{"formula": "umangite (Cu3Se2)", "xc": "r²SCAN", "energy span of the magnon dispersion [meV]": 416}
{"formula": "orthorhombic scandium silver telluride Sc6AgTe2", "sg": "Pnma", "xc": "r²SCAN", "energy span of the magnon dispersion [meV]": 49}